Simulation summary

r2SCAN gives CuInGeS₄ (I4̄) a closest Ge–S contact distance of 2.23 Å, a closest Cu–S contact distance of 2.30 Å and a closest In–S contact distance of 2.49 Å.
PBEsol, at the ground state's structure gives SrAlSiN₃ (Cc) a Ce(III) 5d level depth below EC (est.) of 1.35 eV.
rVV10 gives Mo₂TiTe₆ (C2/m) (on the lattice of Zr2TiTe6) (remark: without LO-TO splitting) a highest phonon wavenumber at q = 0 (without LO–TO splitting) of 243 1/cm.
rev-vdW-DF2 gives HfZrVS6 (P3m1) (+6.75% shear strain between [11-20] and [1-100]) (remark: doubtful: the cells may differ in a second way, such as a distortion that only some of them made, so their differences needn't come from the stated change) a shortest S–neighbor distance in the first coordination shell of 2.319 Å.
r2SCAN+D3(BJ)-ATM gives RbMgP3O6 (R3) a harmonic average of the effective mass of holes over crystal directions of 1.765 m_e.
r2SCAN+rVV10 with HSE06 band edges gives ZrN (100) on top of cubic GaN (100) (remark: this method failed a lab check: a barrier's change between two metals on one substrate) an electron barrier height of 1.05 eV and a hole barrier height of 1.95 eV.
r2SCAN predicts that Ag₃Zn₄ (P6₃/m) has a ρ × λ (worst axis) of 13.2 ×10⁻¹⁶ Ω m².
PBEsol predicts that Zr₆RuCd₂ (P6̄2m) (remark: without LO-TO splitting) has a highest phonon wavenumber at q = 0 (without LO–TO splitting) of 196 1/cm.
r2SCAN predicts that CoZn₂Si (P6₃/mmc) has a plasma frequency of 5.17 eV, a √⟨v_F²⟩ of 7.60 ×10⁵ m/s, a bulk resistivity × electron mean free path of 14.7 ×10⁻¹⁶ Ω m², a plasma frequency along the direction where it is lowest of 2.42 eV, a plasma frequency along the direction where it is highest of 6.09 eV and an electrical resistivity times electron mean free path (ρ·λ) for transport along the best axis of 10.8 ×10⁻¹⁶ Ω m².
HSE06 gives Zr₆SnBi₂ (P6̄2m) a C33 of 159.4 GPa, a C44 of 56.20 GPa, a ν_VRH of 0.308, a speed of sound (longitudinal, polycrystalline) of 4.566 km/s, a transverse sound velocity vt of the polycrystalline aggregate of 2.406 km/s and a Debye characteristic temperature from elastic data of 280.1 K.
r2SCAN predicts that HfTa₅Nb₆ (Immm) has an elastic stiffness C44 of 36.9 GPa, an elastic stiffness C55 of 50.9 GPa and an elastic stiffness C66 of 38.6 GPa.
r2SCAN+rVV10 gives ScGe₃Te₆ (P2₁/m) an atomic volume of 29 Å^3/atom.
r2SCAN+U predicts that Cs₃Mn₄P₁₂O₃₆ (Cm) has an O 2p orbital occupancy per atom of 4.8 and a band center ε_2p − E_VBM of occupied O states of -4.51 eV.
r2SCAN with HSE06's shift predicts that amorphous SiCaON (36.2 at.% Si, 3.6 at.% Ca, 28.9 at.% O and 31.3 at.% N) (remark: a learned potential made the glass) has a theoretical band gap energy by the Tauc method of 4.853 eV and an index of refraction at 633 nm of 1.801.
r2SCAN+rVV10 predicts that P63/mmc Cd(0001) on P-1 CaGe2O5(10-1) (remark: this method failed a lab check: work of separation) has an ideal work of separation of 0.95 J m⁻².
r2SCAN gives Zr6MnFe (Amm2) a mean Bader atomic volume of zirconium of 20.2 Å^3, a mean Bader atomic volume of manganese of 22.9 Å^3 and a mean Bader atomic volume of iron of 21.6 Å^3.
HSE06 predicts that Cr 2p3/2 core-level photoemission in breathing pyrochlore CuInCr₄S₈ has an EB referred to the valence-band maximum (VBM) of 572.80 eV.
r2SCAN+U gives W3O8 (Cmmm) a shear modulus of 150 GPa, a Young's modulus of elasticity of 384 GPa, a Poisson coefficient of 0.28, a crystallographic density Dx of 8.92 g/cm^3, an inverse volume compressibility of 287 GPa and a universal elastic anisotropy index of 2.1.
r2SCAN + spin-orbit coupling gives electron transport in CuAl₃Se₅ (P1) a maximum power factor per unit relaxation time (PF/τ) at 300 K of 8.3 ×10¹⁰ W/(m K² s), a maximum power factor per unit relaxation time (PF/τ) at 600 K of 25 ×10¹⁰ W/(m K² s) and a maximum power factor per unit relaxation time (PF/τ) at 900 K of 41 ×10¹⁰ W/(m K² s).
HSE06 predicts that MgVO(PO4) (P-1) has a size of the largest magnetic moment inside any vanadium atomic sphere of 1.50 μ_B.
r2SCAN predicts that CaCu₂SiO₄ (I4̄2m) (remark: doubtful) has an ε∞ (isotropic average) of 4.288 and a n∞ (orientational average) of 2.071.
r2SCAN+rVV10 gives Ba₃OTe₂ (Pnma) a ΔE(VB1–VB2) of 0.00 eV.
r2SCAN+rVV10 predicts that RbBiSeS (R3m) has an in-plane (ab) hole effective mass of 0.99 m_e and a hole eff. mass (c direction) of 6.3 m_e.
r2SCAN predicts that Na2MnOsO6 (I4/m) has a Curie temperature (Tc) of 388 K, a MFA critical temperature Tc of 454 K, a Curie-Weiss temperature θCW of 454 K and an energy width of the spin-wave spectrum of 113 meV.
r2SCAN shifted to the HSE06 gap gives Sr3GaN3 (P63/m) a zero-frequency electronic refractive index of 2.42, a high-frequency dielectric constant ε∞ of 5.85, an index of refraction at 589 nm of 2.72, a long-wavelength birefringence of 0.427, a Δn at 589 nm of 0.624 and a threshold energy for direct absorption of 1 per micrometer of 1.75 eV.
HISS+SOC gives PdIn₆ (P4/mmm) a theoretical band gap of 0.0 eV.
r2SCAN gives Fe3VSe4 (P-4) a B/G of 1.96, a compressional wave velocity of 3.41 km/s, a transverse sound velocity of 1.88 km/s, an average sound velocity of 2.09 km/s, a Debye temperature TD of 223 K and a minimum lattice thermal conductivity of 0.51 W/mK.
r2SCAN+rVV10 predicts that C4H7N3O5S (Cc) has a closest H–N contact distance of 1.02 Å, a closest H–O contact distance of 1.02 Å, a closest C–H contact distance of 1.08 Å, a closest C–O contact distance of 1.24 Å, a closest C–N contact distance of 1.31 Å and a closest O–S contact distance of 1.46 Å.
r2SCAN+rVV10 predicts that NaAgAl₂(CO₃)₂(OH)₄ (C2/m) has a theoretical band gap of 3.6 eV.
r2SCAN gives LaCo₂P₂ (P4/nmm) a density of electronic states at εF of 0.49 per eV per atom.
r2SCAN predicts that Mg₇Zn₂Al₂ (C2/m) has a density of electronic states at εF of 0.34 per eV per atom.
HSE06 + spin-orbit coupling gives electron transport in BaZnSi (P6₃/mmc) a thermopower S with 1e+18 carriers/cm³ at 300 K of 1 uV/K, a thermopower S with 1e+19 carriers/cm³ at 300 K of 1 uV/K, a thermopower S with 1e+20 carriers/cm³ at 300 K of 0 uV/K and a thermopower S with 1e+21 carriers/cm³ at 300 K of -7 uV/K.